DFT results

[r²SCAN] HfZrTi (#187): field gradient Vzz (Hf) = -5.04 ×10²¹ V/m², field gradient's asymmetry (Hf) = 0.00, quadrupole coupling size (Hf) = 411 MHz, highest NQR line (Hf) = 88.1 MHz, field gradient Vzz (Zr) = -3.64 ×10²¹ V/m², field gradient's asymmetry (Zr) = 0.00